DFT results

r²SCAN predicts that SrGa6Al6O19 (P63mc) has a hydrogenic donor binding energy of 44.5 meV, a hydrogenic donor radius of 12.9 Å and an effective static dielectric constant seen by a point charge of 12.4.
r²SCAN gives Ac2O2Te (P-3m1) a hydrogenic donor binding energy of 33.4 meV, a hydrogenic donor radius of 14.7 Å and an effective static dielectric constant seen by a point charge of 14.6.
r²SCAN+rVV10 gives Mg2HgZn2Se5 (C2) a hydrogenic donor binding energy of 25.2 meV, a hydrogenic donor radius of 29.5 Å and an effective static dielectric constant seen by a point charge of 9.7.